Computed values

compound  space group  method  result
trigonal BaMg$_2$P$_2$  P$\bar{3}$m1  r2SCAN+rVV10  quadrupole coupling size (Mg) 0.479 MHz; highest NQR line (Mg) 0.144 MHz; field gradient Vzz (P) -0.26 ×10²¹ V/m²; field gradient's asymmetry (P) 0.00
RuCuP  Pmn21  DFT-r2SCAN  quadrupole coupling size (Cu) 19.0 MHz; highest NQR line (Cu) 9.53 MHz; field gradient Vzz (P) -2.57 ×10²¹ V/m²; field gradient's asymmetry (P) 0.66
tetragonal CoZnAs  P4/nmm  DFT-r2SCAN  quadrupole coupling size (Zn) 12.0 MHz; highest NQR line (Zn) 3.61 MHz; field gradient Vzz (As) -8.92 ×10²¹ V/m²; field gradient's asymmetry (As) 0.00; quadrupole coupling size (As) 67.1 MHz; highest NQR line (As) 33.5 MHz
tetragonal Sr$_2$IrInC  P4/mmm  DFT-r2SCAN  quadrupole coupling size (In) 185 MHz; highest NQR line (In) 30.8 MHz; field gradient Vzz (C) -5.86 ×10²¹ V/m²; field gradient's asymmetry (C) 0.00
CsBrF2  R-3m  DFT-r2SCAN  quadrupole coupling size (Br) 1083 MHz; highest NQR line (Br) 542 MHz; field gradient Vzz (F) 20.1 ×10²¹ V/m²; field gradient's asymmetry (F) 0.00
orthorhombic CaScZn$_4$  Pmmm  DFT-r2SCAN  quadrupole coupling size (Sc) 9.39 MHz; highest NQR line (Sc) 2.00 MHz
CrF3·3H2O  R3m  r2SCAN+U+rVV10  quadrupole coupling size (O) 8.75 MHz; highest NQR line (O) 2.50 MHz; field gradient Vzz (H) 3.14 ×10²¹ V/m²; field gradient's asymmetry (H) 0.15; quadrupole coupling size (H) 0.217 MHz; highest NQR line (H) 0.171 MHz
rhombohedral LaMg$_2$Cu$_2$Sn$_2$  R$\bar{3}$m  DFT-r2SCAN  quadrupole coupling size (Mg) 0.508 MHz; highest NQR line (Mg) 0.152 MHz; field gradient Vzz (Cu) 3.57 ×10²¹ V/m²; field gradient's asymmetry (Cu) 0.00; quadrupole coupling size (Cu) 19.0 MHz; highest NQR line (Cu) 9.49 MHz
monoclinic SrCaSb$_4$  Pm  r2SCAN+rVV10  quadrupole coupling size (Ca) 0.960 MHz; highest NQR line (Ca) 0.205 MHz
tetragonal CsNa$_2$NbO$_4$  I$\bar{4}$2m  DFT-r2SCAN  quadrupole coupling size (Na) 4.27 MHz; highest NQR line (Na) 2.14 MHz; field gradient Vzz (Nb) -3.03 ×10²¹ V/m²; field gradient's asymmetry (Nb) 0.00; quadrupole coupling size (Nb) 23.5 MHz; highest NQR line (Nb) 3.91 MHz
tetragonal La$_6$MgZn  I4/mmm  DFT-r2SCAN  quadrupole coupling size (Zn) 1.62 MHz; highest NQR line (Zn) 0.486 MHz
orthorhombic CsEuMgTe3  No. 63  r2SCAN+rVV10  quadrupole coupling size (Eu) 42.2 MHz; highest NQR line (Eu) 11.4 MHz; field gradient Vzz (Mg) -0.76 ×10²¹ V/m²; field gradient's asymmetry (Mg) 0.22; quadrupole coupling size (Mg) 3.65 MHz; highest NQR line (Mg) 1.08 MHz
Rb2CrSe2  Ibam  r2SCAN+rVV10  quadrupole coupling size (Cr) 16.6 MHz; highest NQR line (Cr) 8.34 MHz; field gradient Vzz (Se) -5.99 ×10²¹ V/m²; field gradient's asymmetry (Se) 0.99
Nb2Fe5AlB2  P4/mbm  DFT-r2SCAN  quadrupole coupling size (Al) 1.55 MHz; highest NQR line (Al) 0.465 MHz; field gradient Vzz (B) 0.13 ×10²¹ V/m²; field gradient's asymmetry (B) 0.96; quadrupole coupling size (B) 0.131 MHz; highest NQR line (B) 0.075 MHz
tetragonal CaScIr  P4/nmm  DFT-r2SCAN  quadrupole coupling size (Sc) 3.56 MHz; highest NQR line (Sc) 0.763 MHz
monoclinic Ba$_2$Pt$_2$Ge  C2/c  DFT-r2SCAN  quadrupole coupling size (Ge) 10.8 MHz; highest NQR line (Ge) 1.80 MHz